crystal	symmetry	method	result
C<sub>3</sub>H<sub>9</sub>AlO<sub>9</sub>	R-3	r²SCAN+rVV10	average partial charge on aluminum by Bader partitioning 2.62 e; average partial charge on hydrogen by Bader partitioning 0.48 e; average partial charge on carbon by Bader partitioning 1.70 e; average partial charge on oxygen by Bader partitioning -1.33 e
BaSrRhAs	Amm2	r²SCAN+rVV10	average partial charge on barium by Bader partitioning 1.09 e; average partial charge on strontium by Bader partitioning 1.32 e; average partial charge on rhodium by Bader partitioning -1.09 e; average partial charge on arsenic by Bader partitioning -1.33 e
RbBi<sub>2</sub>CuBr<sub>8</sub>	P-1	r²SCAN+rVV10	average partial charge on rubidium by Bader partitioning 0.84 e; average partial charge on bismuth by Bader partitioning 1.51 e; average partial charge on copper by Bader partitioning 0.49 e; average partial charge on bromine by Bader partitioning -0.54 e
NbNi9Al2	P4/mmm	DFT (r2SCAN)	average partial charge on niobium by Bader partitioning 1.28 e; average partial charge on nickel by Bader partitioning -0.59 e; average partial charge on aluminum by Bader partitioning 2.00 e
ZnNiHfO<sub>4</sub>	Imma	r²SCAN+U	average partial charge on zinc by Bader partitioning 1.34 e; average partial charge on nickel by Bader partitioning 1.30 e; average partial charge on hafnium by Bader partitioning 2.68 e; average partial charge on oxygen by Bader partitioning -1.33 e
Rh7PtGa4	P-1	DFT (r2SCAN)	average partial charge on rhodium by Bader partitioning -0.30 e; average partial charge on platinum by Bader partitioning -0.51 e; average partial charge on gallium by Bader partitioning 0.65 e
TaFe<sub>4</sub>In	F-43m	DFT (r2SCAN)	average partial charge on tantalum by Bader partitioning 0.88 e; average partial charge on iron by Bader partitioning -0.26 e; average partial charge on indium by Bader partitioning 0.16 e
Mn<sub>2</sub>NiIr<sub>9</sub>	P4/mmm	DFT (r2SCAN)	average partial charge on manganese by Bader partitioning 1.02 e; average partial charge on nickel by Bader partitioning 0.43 e; average partial charge on iridium by Bader partitioning -0.27 e